DFT results

## V5MnRu2 (space group I4/mmm, No. 139)
r2SCAN meta-GGA results
absorption cross section per unit volume of a small sphere in water from 400 to 700 nm: 7.6 μm²/μm³
absorption cross section per unit volume of a small sphere in water from 700 to 1350 nm: 3.1 μm²/μm³